First-principles data

monoclinic BiSbS3 (space group C2/m, #12) was studied in rev-vdW-DF2, where its unit cell volume equals 498.3 Å³, its number of atoms in the cell equals 20 and its volume per atom equals 24.92 Å³.
Within r²SCAN, cubic ordered BaHf0.5Ti0.5O3 (space group Fm-3m, #225) is found to have a unit cell volume of 544.4 Å³ and a number of atoms in the cell of 40.
monoclinic InHg2AgTeSe3 (space group Cm, #8) was studied in PBEsol, where its conventional cell volume equals 470.4 Å³ and its number of atoms in the cell equals 16.
Within r²SCAN, orthorhombic Pt5Hf (space group Cmmm, #65) is found to have a cell volume (Z = 2) of 190.5 Å³.
2H-barium manganese trioxide (space group P63/mmc, #194) was studied in HSE06, where its unit cell volume equals 136.8 Å³ and its number of atoms in the cell equals 10.
monoclinic PbGeBr4 (space group C2/m, #12) was studied in LDA, where its cell volume V equals 356.7 Å³ and its number of formula units Z equals 2.
Within vdW-DF3-opt1, graphite (carbon) (space group P63/mmc, #194) is found to have a unit-cell volume (4 atoms) of 34.54 Å³.
Within r2SCAN+U+rVV10, triclinic Fe2(SO4)2(OH)2·7H2O (space group P1, #1) is found to have a unit cell volume of 326.3 Å³, a number of atoms in the cell of 37 and a volume per atom of 8.820 Å³.